First-principles data

crystal, symmetry, method, plasma frequency [eV], Fermi-surface rms average of v_F [×10⁵ m/s], resistivity–mean free path product (ρλ) [×10⁻¹⁶ Ω m²], smallest intraband plasma frequency [eV], maximum plasma energy ħω_p [eV], figure of merit ρλ along the optimal transport axis [×10⁻¹⁶ Ω m²]
Hf3 Rh4, No. 148, DFT (r2SCAN), 2.63, 2.75, 22.1, 2.57, 2.73, 21.5